First-principles data

According to r2SCAN meta-GGA, Ra₂Mg(BO₃)₂ (space group R3̄m) has an electron density of states mass of 0.39 m_e, an effective density of conduction states at 300 K of 6.2e+18 per cm³, a distance to the next conduction band of 0.69 eV, a hole mass of 2.7 m_e, a hole density of states mass of 2.9 m_e and an effective density of valence states at 300 K of 1.2e+20 per cm³.
At the r2SCAN+rVV10 level, LiPbAcS3 (space group P21/m) shows an electron density of states mass of 1.4 m_e, an effective density of conduction states at 300 K of 4.3e+19 per cm³, a distance to the next conduction band of 0.34 eV, a hole mass of 0.82 m_e, a hole density of states mass of 1.3 m_e and an effective density of valence states at 300 K of 3.8e+19 per cm³.
According to r2SCAN meta-GGA, samarium copper antimonide (Sm₃Cu₃Sb₄) (space group I4̄3d) has an electron density of states mass of 0.39 m_e, an effective density of conduction states at 300 K of 6.1e+18 per cm³, a distance to the next conduction band of 0.00 eV, a hole mass of 0.86 m_e, a hole density of states mass of 3.8 m_e and an effective density of valence states at 300 K of 1.9e+20 per cm³.
According to r2SCAN meta-GGA, Y₂(CN₂)₃ (space group R3̄c) has an electron density of states mass of 5.2 m_e, an effective density of conduction states at 300 K of 3e+20 per cm³, a distance to the next conduction band of 0.00 eV, a hole mass of 2.9 m_e, a hole density of states mass of 12 m_e and an effective density of valence states at 300 K of 1.1e+21 per cm³.
At the r2SCAN+rVV10 level, PmHBr₂ (space group R3m) shows an electron density of states mass of 5.2 m_e, an effective density of conduction states at 300 K of 3e+20 per cm³, a distance to the next conduction band of 0.02 eV, a hole mass of 1.3 m_e, a hole density of states mass of 1.4 m_e and an effective density of valence states at 300 K of 4e+19 per cm³.
At the r2SCAN meta-GGA level, BaCd₂(PO₄)₂ (space group R3̄) shows an electron density of states mass of 0.50 m_e, an effective density of conduction states at 300 K of 8.9e+18 per cm³, a distance to the next conduction band of 3.09 eV, a hole mass of 3.0 m_e, a hole density of states mass of 6.1 m_e and an effective density of valence states at 300 K of 3.7e+20 per cm³.
According to r2SCAN meta-GGA, Na3HoTm2S6 (space group C2/m) has an electron density of states mass of 1.4 m_e, an effective density of conduction states at 300 K of 4.1e+19 per cm³, a distance to the next conduction band of 0.44 eV, a hole mass of 0.94 m_e, a hole density of states mass of 1.9 m_e and an effective density of valence states at 300 K of 6.3e+19 per cm³.
According to r2SCAN+rVV10, Ba₃ThSe₅S₂ (space group Imm2) has an electron density of states mass of 1.3 m_e, an effective density of conduction states at 300 K of 3.8e+19 per cm³, a distance to the next conduction band of 0.11 eV, a hole mass of 1.2 m_e, a hole density of states mass of 2.1 m_e and an effective density of valence states at 300 K of 7.7e+19 per cm³.
At the r2SCAN+rVV10 level, C₁₂H₁₂BiI₃N₂ (space group P1̄) shows an electron density of states mass of 1.7 m_e, an effective density of conduction states at 300 K of 5.4e+19 per cm³, a distance to the next conduction band of 0.07 eV, a hole mass of 2.8 m_e, a hole density of states mass of 3.5 m_e and an effective density of valence states at 300 K of 1.7e+20 per cm³.
At the r2SCAN+rVV10 level, full-Heusler Ba₂AuSb shows an electron density of states mass of 0.96 m_e, an effective density of conduction states at 300 K of 2.4e+19 per cm³, a distance to the next conduction band of 0.60 eV, a hole mass of 0.28 m_e, a hole density of states mass of 1.6 m_e and an effective density of valence states at 300 K of 5e+19 per cm³.
According to r2SCAN+U, barium cobalt neptunium oxide (BaCoNpO₅) (space group C2/c) has an electron density of states mass of 1.8 m_e, an effective density of conduction states at 300 K of 6.1e+19 per cm³, a distance to the next conduction band of its spin of 0.11 eV, a distance to the conduction bottom of the other spin of 0.31 eV, a hole mass of 2.4 m_e and a hole density of states mass of 1.4 m_e.
At the r2SCAN meta-GGA level, copper zirconium fluoride (CuZrF₆) (space group C2/m) shows an electron density of states mass of 22 m_e, an effective density of conduction states at 300 K of 2.6e+21 per cm³, a distance to the next conduction band of its spin of 3.44 eV, a hole mass of 29 m_e, a hole density of states mass of 14 m_e and an effective density of valence states at 300 K of 1.3e+21 per cm³.